DFT results

Calculations on trigonal ZnPtUO₆ (space group P312) with hybrid DFT (HSE06) yield a cell volume V of 108.7 Å³ and a number of atoms in the cell of 9.

Calculations on trigonal Al₃SbAs₂ (space group P3m1) with DFT (PBE) yield a cell volume V (Z = 1) of 154.1 Å³.

Calculations on cubic Zr₂ReRh (space group Fm3̄m) with DFT (r2SCAN) yield a cell volume V of 282.9 Å³, a number of formula units Z of 4 and a volume per atom of 17.68 Å³.

With DFT (r2SCAN), we obtain for ScAl7N8 (space group Cm) a cell volume V of 347.8 Å³, a number of atoms in the cell of 32 and a volume per atom of 10.87 Å³.

Calculations on monoclinic Ag₃AuSn (space group Cm) with DFT (r2SCAN) yield a cell volume V (Z = 2) of 185.7 Å³.

Calculations on trigonal PbSi₅C₆ (space group P3m1) with PET-OMAD-S+D3(BJ) (machine-learned potential) yield a cell volume V (12 atoms) of 135.4 Å³.

Calculations on Cr2Pt4NiPd (space group I4/mmm) with HSE03 yield a cell volume V (Z = 2) of 231.7 Å³.

With PET-OMat-S (machine-learned potential), we obtain for orthorhombic Ru₂AgCu₃ (space group Amm2) a cell volume V of 165.0 Å³ and a number of formula units Z of 2.